First-principles data

compound, space group, method, remark, result
BaSrRhSn, R3m, GGA-PBEsol, -, "unit cell volume (hexagonal axes, Z = 3) 457.2 Å³"
Ni3P, Pnma, r²SCAN, -, unit cell volume (Z = 4) 173.4 Å³; volume per atom 10.84 Å³
TaRuAl, Cmcm, r²SCAN, -, unit cell volume 188.3 Å³; number of atoms in the cell 12
Sc3In2Ga, P4/mmm, r²SCAN, -, unit cell volume (6 atoms) 126.0 Å³
CsRbLi4Sb2, Pmm2, SevenNet-l3i5+D3(BJ) (machine-learned potential), doubtful: it relaxed to a cell whose proportions differ from the given one's by over 8%, unit cell volume (8 atoms) 231.7 Å³
SrMnZn3, Pm-3m, SevenNet-l3i5 (machine-learned potential), not the ground state, unit cell volume (5 atoms) 108.9 Å³; volume per atom 21.78 Å³
CrCo2Ir, P4/mmm, r²SCAN, -, unit cell volume (4 atoms) 49.08 Å³
SnGeAs2Se2, Pnna, BEEF-vdW, -, unit cell volume 753.8 Å³; number of formula units Z 4